Within r²SCAN+rVV10, Zn₃CdTe₄ (space group P-43m, #215) is found to have a rms displacement along one axis at 0 K (Cd) of 0.046 Å, a rms displacement along one axis at 0 K (Zn) of 0.051 Å and a rms displacement along one axis at 0 K (Te) of 0.040 Å. W5Ge3 (space group I4/mcm) was studied in r2SCAN, where its rms displacement along one axis at 0 K (W) equals 0.029 Å and its rms displacement along one axis at 0 K (Ge) equals 0.036 Å. Within r²SCAN+U, MnMg₂AsO₆ (space group P1, #1) is found to have a rms displacement along one axis at 0 K (Mg) of 0.049 Å, a rms displacement along one axis at 0 K (Mn) of 0.037 Å, a rms displacement along one axis at 0 K (As) of 0.031 Å and a rms displacement along one axis at 0 K (O) of 0.051 Å. Within r2SCAN, Zn₃TeS₂ (space group Cc, #9) is found to have a rms displacement along one axis at 0 K (Zn) of 0.048 Å, a rms displacement along one axis at 0 K (Te) of 0.038 Å and a rms displacement along one axis at 0 K (S) of 0.050 Å. Within r2SCAN, Ru₅Si₃ (space group Pbam, #55) is found to have a rms displacement along one axis at 0 K (Ru) of 0.033 Å and a rms displacement along one axis at 0 K (Si) of 0.049 Å. Within r2SCAN, Cu₂EuGe₂ (space group I4/mmm, #139) is found to have a rms displacement along one axis at 0 K (Eu) of 0.035 Å, a rms displacement along one axis at 0 K (Cu) of 0.048 Å and a rms displacement along one axis at 0 K (Ge) of 0.042 Å. Within r2SCAN, 2H-AlAuO₂ (space group P6₃/mmc, #194) is found to have a rms displacement along one axis at 0 K (Au) of 0.029 Å, a rms displacement along one axis at 0 K (Al) of 0.042 Å and a rms displacement along one axis at 0 K (O) of 0.049 Å. Within r2SCAN, Rb2KYF6 (space group P21/c) is found to have a rms displacement along one axis at 0 K (Rb) of 0.057 Å, a rms displacement along one axis at 0 K (K) of 0.059 Å, a rms displacement along one axis at 0 K (Y) of 0.042 Å and a rms displacement along one axis at 0 K (F) of 0.080 Å.